LaLiNBr (R3m, No. 160) by DFT-LDA -> theoretical band gap 1.91 eV
Cr5CuSe8 (F-43m, No. 216) by HSE -> theoretical band gap 0.00 eV
CrCdRb2Cl6 (I4/mmm, No. 139) by HSE -> theoretical band gap 1.95 eV
Pt3Ru6NbTa2 (C2/m, No. 12), pressurized to 8 GPa by HSE -> theoretical band gap 0.00 eV
C3H5N3O4S (P-1, No. 2) by r2SCAN+rVV10 -> theoretical band gap 4.97 eV
Pt3Mn (Pm-3m, No. 221), constrained to the MnFe3 lattice by LDA+SOC -> theoretical band gap 0.00 eV
MgAgLiGeTe4 (I-4, No. 82) by HSE -> theoretical band gap 1.57 eV
SrCaFeH6 (F-43m) by r²SCAN -> theoretical band gap 1.93 eV
CdNaKO2 (C2/m, No. 12), constrained to the RbNaCdO2 lattice by DFT-LDA -> theoretical band gap 1.06 eV
CdMnS2 (P-4m2, No. 115), constrained to the MnCoS2 lattice by DFT-LDA -> theoretical band gap 0.00 eV [measured: unstrained Mn0.5Cd0.5S (alloy): optical gap 2.24 eV (powder, direct-gap plot, (αhν)^2, diffuse reflectance Tauc plot)]
Al2InAs2P (Cm, No. 8) by HSE -> theoretical band gap 1.60 eV
CuPd2V (I4/mmm, No. 139) by r²SCAN -> theoretical band gap 0.00 eV
NiCs2IClBr2 (Pm, No. 6) by GGA-PBEsol -> theoretical band gap 0.61 eV
WPm6O12 (R-3, No. 148) by HSE (remark: 4f levels left out) -> theoretical band gap 4.40 eV
Cr2AmP4O14 (P-1, No. 2) by HSE -> theoretical band gap 1.81 eV
disilicon tritelluride (C2/c, No. 15) by HSE -> theoretical band gap 1.76 eV [measured: Si2Te3 (hexagonal, P-31c): band gap 1.89 eV]
hexagonal strontium nickelate, +2.4% (11-20) biaxial strain by DD-RSH-CAM -> theoretical band gap 4.02 eV
Sr2HfZrO6 (Fm-3m) by HSE -> theoretical band gap 5.09 eV
C9H12N2O5 (P21) by HSE -> theoretical band gap 3.94 eV
V3Ti2C4 (C2/m, No. 12), pressurized to 8 GPa by HSE -> theoretical band gap 0.00 eV
Pa2SCl8 (C2/m, No. 12) by HSE -> theoretical band gap 2.66 eV
Rb3SiH7 (P4/mbm) by HSE -> theoretical band gap 3.88 eV
Ga2CuZr (P4/mmm, No. 123), pressurized to 1.5 GPa by GGA-PBEsol -> theoretical band gap 0.00 eV
Hf3Sr4O10 (I4/mmm, No. 139), (110) in-plane biaxial strain of +1%, no out-of-plane cell relaxation by HSE -> theoretical band gap 5.22 eV
BaGaO4B (Pccn, No. 56) by r²SCAN -> theoretical band gap 4.62 eV
Al2TeSe2 (Cc) by HSE -> theoretical band gap 1.88 eV
BeCu2GeS4 (I-42m, No. 121) by HSE -> theoretical band gap 1.53 eV
K5IBr4 (I4/mmm, No. 139) by HSE -> theoretical band gap 5.13 eV
MgCa5Te5S (Cm, No. 8) by HSE12 -> theoretical band gap 2.65 eV
Mg2Zn3Se3TeS (Cm) by ωB97X -> theoretical band gap 6.78 eV
AuPdBa6 (R-3, No. 148) by r²SCAN -> theoretical band gap 0.00 eV
Cr2TeSe2 (Immm, No. 71) by HSE -> theoretical band gap 0.00 eV